Simulation summary

Cu3B2P2O9(HPO4)(OH)2 (Cc) by DFT (r2SCAN) => unit cell volume (104 atoms) 1000 Å³